InGeSe3 [P-31m, #162] (carriers: holes) was studied in HSE, where its hole mass in HSE06, in the lightest direction equals 0.30 mₑ, its hole mass in HSE06, in the heaviest direction equals 1.59 mₑ, its assured density-of-states mass of the holes in HSE06 equals 1.80 mₑ, its complexity factor of the holes in HSE06 equals 4.6, its assured complexity factor of the holes in HSE06 equals 4.6 and its least vertical distance from the holes' band to the next, near its edge, in HSE06 equals 0.20 eV.